Computed values

Formula	Space group	Case	Method	Remark	Result
V<sub>6</sub>MoFe	No. 65	-	DFT (r2SCAN)	-	mass per unit volume 7.23 g/cm3
Sb<sub>3</sub>SeBr<sub>4</sub>Cl<sub>3</sub>	No. 156	-	r2SCAN+rVV10	-	calculated E<sub>g</sub>^dir 2.34 eV; calculated SOC-corrected band gap 1.90 eV
Ba<sub>2</sub>ScIrO<sub>6</sub>	No. 225	-	DFT (r2SCAN)	-	ε<sub>1</sub> at 633 nm 6.4; ε<sub>2</sub> at 633 nm 1.1
HfPtNi4	F-43m	+2.25% shear strain between [001] and [110]	DFT (PBEsol)	-	density of electronic states g(E) within roughly 0.2 eV on either side of the Fermi level 1.005 states/eV per atom; energy difference ΔE with respect to the unstrained lattice 2.215 meV/atom; shear component of the stress tensor 2.557 GPa
β-InSe	-	As substitutional on Se	r2SCAN+rVV10 with HSE06 band edges	-	trap level E<sub>t</sub> − E<sub>v</sub> (0/−) 0.04 eV; trap depth E<sub>c</sub> − E<sub>t</sub> (0/−) 1.16 eV
orthorhombic ZrMo<sub>2</sub>O<sub>8</sub>	-	-	DFT (r2SCAN)	-	refractive index for light polarized along the a axis 1.893; refractive index for polarisation parallel to the b-axis 1.829; n (E ∥ c) 1.861
Zn6S3Se2Te	P3m1	-	DFT (r2SCAN)	-	lowest zone-center optical phonon frequency (negative if imaginary) 32.57 cm^-1
C<sub>8</sub>H<sub>12</sub>S<sub>4</sub>	No. 2	-	PBEsol+D3(BJ)	-	calculated band gap 1.20 eV
BaAl4O7	C2/c	-	DFT (r2SCAN)	-	Froehlich coupling parameter of the electron polaron 2.57; polaron binding energy for electrons 149 meV; electron-polaron mass m<sub>pol</sub> 0.73 m_e; mean polar LO phonon energy 56 meV
Na<sub>2</sub>AgInBr<sub>6</sub>	No. 146	-	r2SCAN+rVV10	-	energy separation ΔE to the next valence band 0.00 eV
LaAgAl<sub>4</sub>	No. 12	-	DFT (r2SCAN)	-	electronic density of states at the Fermi level N(E<sub>F</sub>) 0.32 per eV per atom
Y<sub>3</sub>Al electrode on a-HfO<sub>2</sub>	-	-	DFT (r2SCAN)	a learned potential made the glass; this method failed a lab check: effective work function on HfO₂	gate electrode EWF 3.287 eV